First-principles data

Compound	Space group	Theory	Relative change in magnetic moment per unit volumetric strain, (dM/M)/(dV/V)	B [GPa]
GaFeY4	No. 2	r2SCAN	0.78	47.3
Mn3Al	I4/mmm	r2SCAN	1.04	99.4
Fe2Ni7	P-31m	r2SCAN	0.56	206
Pd3GdAs2	No. 12	r2SCAN	0.01	130
SnCoZr4	No. 124	r2SCAN	21.0	110
V2TlCl8	No. 12	r²SCAN+U+rVV10	-0.02	13.3
Ni2Mg5CuO8	No. 123	r²SCAN+U	0.12	182
Bi4Co6O19	R3	r²SCAN+U	0.21	141
FeMn4Hf5	No. 123	r2SCAN	1.77	93.1
MoInCaF6	No. 163	r²SCAN+U	0.00	21.9
AlSr2O4	No. 139	r2SCAN	0.18	124
MnCu2SbO4	No. 164	r²SCAN+U	0.67	93.4